Calculated properties

r2SCAN+D3(BJ) predicts that Rb2K2Sr3CaP4 (No. 42) has a unit cell volume of 1671 Å³ and a number of formula units Z of 4.